Computed values

In3AuY8 (No. 186); DFT-r2SCAN; formation enthalpy: -0.5 eV atom⁻¹
Pr2B4O8ICl (No. 2); r²SCAN+rVV10; formation enthalpy: -2.9 eV atom⁻¹
Sr2IrO4 (distrontium iridium tetroxide) (No. 64); SCAN; formation enthalpy: -2.2 eV atom⁻¹
GdV0.125Ti0.875O3 (Pnma), random alloy; r²SCAN+U; formation enthalpy: -3.5 eV atom⁻¹
AlCuCoRu (No. 99); DFT-PBEsol; formation enthalpy: -0.1 eV atom⁻¹
BaSnF6 (barium hexafluorostannate) (No. 67); DFT-r2SCAN; formation enthalpy: -3.3 eV atom⁻¹
Ga2Ta3 (No. 127); DFT-r2SCAN (remark: doubtful: it includes the strain energy of another functional's geometry); formation enthalpy: -0.4 eV atom⁻¹
TiNi4 (R-3m); DFT-r2SCAN; formation enthalpy: 0.0 eV atom⁻¹
NiLuKO3 (No. 63); r²SCAN+U; formation enthalpy: -2.3 eV atom⁻¹
AlInCl6 (No. 5); r²SCAN+rVV10; formation enthalpy: -1.7 eV atom⁻¹
AuFeSb6 (No. 12); r²SCAN+rVV10; formation enthalpy: 0.0 eV atom⁻¹
Ga2ZnTa (No. 119); DFT-r2SCAN; formation enthalpy: -0.2 eV atom⁻¹
ZnCaBa2O4 (No. 65); DFT-PBEsol; formation enthalpy: -2.1 eV atom⁻¹
InAuPdTi (No. 216); r²SCAN+D3(BJ)-ATM+SOC; formation enthalpy: -0.5 eV atom⁻¹
Pd2Fe5Mn (No. 139); optPBE-vdW (remark: doubtful: it includes the strain energy of another functional's geometry); formation enthalpy: 0.1 eV atom⁻¹
SrNiPtSi2 (I-4m2); DFT-r2SCAN; formation enthalpy: -0.7 eV atom⁻¹